First-principles data

[r2SCAN meta-GGA] monoclinic Pd-Pt-Sn compound Pd3Pt2Sn2 [C2/m]: ε″ (interband, 0.5 eV) = 64, ε″ (interband, 0.75 eV) = 30, ε″ (interband, 1 eV) = 24, ε″ (interband, 1.25 eV) = 22, ε″ (interband, 1.5 eV) = 19, ε″ (interband, 2 eV) = 14